With r2SCAN+rVV10, we obtain for BN [P6$_{3}$/mmc, #194] a D$_{calc}$ of 2.17 g/cm^3. Experiment gives it a density of 2.27 g/cm³ (h-BN). Calculations on AlNb$_{3}$O$_{6}$ [R3m, #160] with r²SCAN yield a D$_{calc}$ of 5.55 g/cm^3, a decomposition energy ΔE$_{d}$ (compound minus competing phases) of 76 meV/atom, an energy of cohesion of 6.68 eV atom⁻¹ and a density of states at the Fermi energy of 0.14 per eV per atom. With r2SCAN+rVV10, we obtain for Ta$_{3}$SiBi$_{2}$ [Cm, #8] a D$_{calc}$ of 11.87 g/cm^3, a decomposition energy ΔE$_{d}$ (compound minus competing phases) of 91 meV/atom, an energy of cohesion of 6.06 eV atom⁻¹ and a density of states at the Fermi energy of 0.48 per eV per atom. With r2SCAN+rVV10, we obtain for MgIn$_{2}$S$_{4}$ [P2/m, #10] a D$_{calc}$ of 4.34 g/cm^3 and an energy of cohesion of 3.75 eV atom⁻¹. As measured, MgIn2S4 (spinel, Fd-3m) has a density of 4.132 g/cm³ (X-ray density). Calculations on Mg$_{3}$Sb$_{2}$As$_{4}$ [R$\bar{3}$m, #166] with r2SCAN+rVV10 yield a D$_{calc}$ of 4.81 g/cm^3, a decomposition energy ΔE$_{d}$ (compound minus competing phases) of 53 meV/atom, an energy of cohesion of 2.98 eV atom⁻¹ and a density of states at the Fermi energy of 0.16 per eV per atom. Calculations on Zr8C4O3 [R-3m] with r²SCAN yield a D$_{calc}$ of 6.78 g/cm^3, a decomposition energy ΔE$_{d}$ (compound minus competing phases) of 13 meV/atom, an energy of cohesion of 7.39 eV atom⁻¹ and a density of states at the Fermi energy of 0.31 per eV per atom. With r²SCAN, we obtain for EuZn$_{2}$Sn$_{2}$ [P4/nmm, #129] a D$_{calc}$ of 7.30 g/cm^3. Calculations on amorphous AsSbTe (atomic ratio As:Sb:Te = 13:28:59) with r2SCAN+rVV10 (remark: a learned potential made the glass) yield a material density of 5.737 g/cm^3, a Young's modulus of elasticity of 21.186 GPa, a mean coordination number of 2.660, an avg. bond length of 2.835 Å and a per-atom formation energy of 0.035 eV atom⁻¹. With r2SCAN+rVV10, we obtain for PbS [Cmcm] (remark: elastically unstable) a D$_{calc}$ of 7.70 g/cm^3. Experiment gives PbS (cubic, Fm-3m) a density of 7.6 g/cm³ (298 K). Calculations on Ge(NH2)2F2 [C2/m] with r2SCAN+D4 yield a D$_{calc}$ of 3.26 g/cm^3 and a decomposition energy ΔE$_{d}$ (compound minus competing phases) of -15 meV/atom. Calculations on Ti$_{4}$GaO$_{2}$S [P$\bar{6}$m2, #187] with r²SCAN yield a D$_{calc}$ of 5.445 g/cm^3, a mean nearest-neighbour distance of 2.265 Å, a lattice parameter a of 2.985 Å, a unit-cell parameter c of 12.85 Å and an avg. NN distance at the O site (6 neighbors) of 2.167 Å. Calculations on C15 NpOs$_{2}$ with r²SCAN yield a D$_{calc}$ of 19 g/cm^3. Calculations on ZnBe$_{2}$Te$_{3}$ [I$\bar{4}$m2, #119] with r2SCAN+rVV10 yield a D$_{calc}$ of 5.32 g/cm^3, a decomposition energy ΔE$_{d}$ (compound minus competing phases) of 17 meV/atom and an energy of cohesion of 3.30 eV atom⁻¹. Calculations on amorphous Ti85Sc10Zr5 oxide with r2SCAN+rVV10 (remark: a learned potential made the glass) yield a material density of 4.02 g/cm^3. With r²SCAN, we obtain for K$_{3}$Co$_{2}$F$_{7}$ [I4/mmm, #139] a D$_{calc}$ of 3.52 g/cm^3, a decomposition energy ΔE$_{d}$ (compound minus competing phases) of -1 meV/atom and an energy of cohesion of 4.19 eV atom⁻¹. Calculations on Ca$_{2}$Ga$_{2}$O$_{5}$ [Pbca, #61] with r²SCAN yield a D$_{calc}$ of 4.37 g/cm^3, a decomposition energy ΔE$_{d}$ (compound minus competing phases) of 5 meV/atom and an energy of cohesion of 5.31 eV atom⁻¹. With r2SCAN+U, we obtain for β-KFeSiO$_{4}$ a D$_{calc}$ of 2.89 g/cm^3. Calculations on the random-alloy phase of Zn$_{0.25}$Mn$_{0.75}$Se [F$\bar{4}$3m, #216] with r²SCAN yield a D$_{calc}$ of 4.64 g/cm^3. With r²SCAN, we obtain for Ag4InGa [Amm2] (1 + 1 superlattice) a D$_{calc}$ of 9.497 g/cm^3, a mean nearest-neighbour distance of 2.869 Å, a lattice parameter a of 4.700 Å, a lattice parameter b of 8.786 Å, a unit-cell parameter c of 5.216 Å and a mean separation ⟨d⟩ between indium and its 12 closest neighbors of 2.964 Å. With r2SCAN+rVV10, we obtain for amorphous GeSbTeS (atomic ratio Ge:Sb:Te:S = 7:10:70:13) (remark: a learned potential made the glass) a material density of 5.348 g/cm^3, a Young's modulus of elasticity of 19.649 GPa, a mean coordination number of 2.383, an avg. bond length of 2.718 Å and a per-atom formation energy of 0.029 eV atom⁻¹. Calculations on CsCuBr$_{3}$ [P6$_{3}$/mmc, #194] with r²SCAN yield a D$_{calc}$ of 4.705 g/cm^3, a mean nearest-neighbour distance of 2.827 Å, a lattice parameter a of 7.522 Å, a unit-cell parameter c of 6.282 Å and an avg. NN distance at the Cu site (6 neighbors) of 2.593 Å. Calculations on RuWCN [Amm2, #38] with r²SCAN yield a D$_{calc}$ of 12.37 g/cm^3, a mean nearest-neighbour distance of 2.061 Å, a lattice parameter a of 2.875 Å, a lattice parameter b of 5.626 Å, a unit-cell parameter c of 10.32 Å and an avg. NN distance at the Ru site (6 neighbors) of 2.268 Å. Calculations on FeScAlCrTe$_{6}$ [P2$_{1}$/c, #14] with r2SCAN+rVV10 yield a D$_{calc}$ of 5.22 g/cm^3, a decomposition energy ΔE$_{d}$ (compound minus competing phases) of 49 meV/atom and an energy of cohesion of 3.75 eV atom⁻¹. Calculations on LaAlSe2 [P21/m] with r²SCAN yield a D$_{calc}$ of 5.479 g/cm^3, a mean nearest-neighbour distance of 2.679 Å, a lattice parameter a of 6.022 Å, a lattice parameter b of 4.164 Å, a unit-cell parameter c of 8.341 Å and an angle between the a and c axes of the conventional cell of 110.2 deg.